First-principles data

compound  symmetry  theory  unit cell volume [Å³]  number of atoms in the cell
Os3Ta2Y  P4/mmm, No. 123  r2SCAN meta-GGA  208.1  12